Calculated properties

r2SCAN + spin-orbit coupling gives ClTeTl3 [C2/m, monoclinic] a SOC-corrected r2SCAN band gap of 1.03 eV.

r2SCAN + spin-orbit coupling predicts that Al2S3SeZn [P1, triclinic] has a SOC-corrected r2SCAN band gap of 3.34 eV.

r2SCAN + spin-orbit coupling gives AtGaO6Sr [P-31c, trigonal] a SOC-corrected r2SCAN band gap of 1.86 eV.

r2SCAN + spin-orbit coupling predicts that Hf3Ni4Sb2As2 [I-42m] has a SOC-corrected r2SCAN band gap of 0.52 eV.

r2SCAN + spin-orbit coupling gives InGa2I3 [I4/mmm] a SOC-corrected r2SCAN band gap of 1.12 eV.

r2SCAN + spin-orbit coupling predicts that CK3O8V [Cm, monoclinic] has a SOC-corrected r2SCAN band gap of 2.70 eV.

r2SCAN + spin-orbit coupling predicts that Li2NaS6Sb3 [C2/m, monoclinic] has a SOC-corrected r2SCAN band gap of 1.08 eV.

r2SCAN + spin-orbit coupling gives Pa(SO4)2Cl [P-3m1] a SOC-corrected r2SCAN band gap of 1.86 eV.

r2SCAN + spin-orbit coupling gives Cs3LaNb2O8 [P-3m1] a SOC-corrected r2SCAN band gap of 4.88 eV.

r2SCAN + spin-orbit coupling gives C12H6Br4 [C2/c, monoclinic] a SOC-corrected r2SCAN band gap of 3.30 eV.

r2SCAN + spin-orbit coupling gives C2H6ClNO4S2 [P21/c] a SOC-corrected r2SCAN band gap of 4.12 eV.

r2SCAN + spin-orbit coupling gives gold(III) phosphate [C2/c, monoclinic] a SOC-corrected r2SCAN band gap of 2.27 eV.

r2SCAN + spin-orbit coupling predicts that C16H12Cl4N2 [P21/c, monoclinic] has a SOC-corrected r2SCAN band gap of 2.34 eV.

r2SCAN + spin-orbit coupling predicts that CdO6SbTa [P-31c, trigonal] has a SOC-corrected r2SCAN band gap of 3.22 eV.

r2SCAN + spin-orbit coupling gives TlWSbO6 [Ima2] a SOC-corrected r2SCAN band gap of 3.34 eV.

r2SCAN + spin-orbit coupling gives Ca2O4Ti [Pnma, orthorhombic] a SOC-corrected r2SCAN band gap of 4.76 eV.